DFT results

ZrAuAl (space group P63/mmc) by hybrid DFT (HSE06) => single-crystal elastic constant C33 165.8 GPa, single-crystal elastic constant C44 86.19 GPa, ν (Hill average) 0.264, longitudinal acoustic velocity (polycrystalline average) 5.013 km s⁻¹, polycrystalline shear wave velocity 2.838 km s⁻¹, Debye temperature (elastic) 356.1 K